Computed values

With vdW-DF-cx, we obtain for CaLaPd2As2 (space group P-3m1) a unit cell volume (6 atoms) of 128.7 Å³ and a volume per atom of 21.44 Å³. Calculations on Ti4NbMoNi2 (space group P4/mmm, #123) with SevenNet-l3i5 (machine-learned potential) yield a cell volume of 121.8 Å³, a number of atoms in the cell of 8 and a volume per atom of 15.23 Å³. Calculations on La2CoAg (space group P21/m) with r²SCAN+rVV10 yield a unit cell volume of 198.7 Å³ and a number of formula units Z of 2. With DFT-LDA, we obtain for La3Te2S (space group P-3m1) a volume of the conventional unit cell of 174.5 Å³ and a number of atoms in the cell of 6. With r2SCAN meta-GGA, we obtain for YTaO4 (space group P-4m2) a unit cell volume (Z = 1) of 68.34 Å³. Calculations on UZr2O6 (space group C2/m, #12) with r2SCAN meta-GGA yield a cell volume of 257.4 Å³ and a number of formula units Z of 2. With DFT (PBEsol), we obtain for BaCu2O2 (space group I41/amd, #141) a unit cell volume (20 atoms) of 324.5 Å³. With SCAN+rVV10, we obtain for ordered Mo0.5W0.5Ge2 (space group Cmmm, #65) a unit cell volume (12 atoms) of 177.2 Å³. Calculations on Ag2NiAu9 (space group C2/m, #12) with EAM (force field) yield a cell volume V of 394.2 Å³ and a number of atoms in the cell of 24. With SCAN+rVV10, we obtain for In3AlAs4 (space group Pmm2, #25) a volume of the conventional unit cell of 212.4 Å³ and a number of formula units Z of 1. With r²SCAN+U, we obtain for BST50 (space group P4/mmm, #123) a conventional cell volume of 123.7 Å³ and a number of atoms in the cell of 10. With r2SCAN meta-GGA, we obtain for TaNb2N3 (space group P-6m2, #187) a cell volume of 64.99 Å³, a number of formula units Z of 1 and a volume per atom of 10.83 Å³.